DFT results

- rhombohedral Ag$_{3}$Cu$_{3}$GaSb (space group R3m): GGA-PBEsol unit cell volume (hexagonal axes, 24 atoms) 381.6 Å³, volume per atom 15.90 Å³